First-principles data

HSE06 gives F migration by the interstitial mechanism in MgO (Fm-3m) (rock-salt, charge -1) a migration barrier for 3D diffusion of 0.80 eV.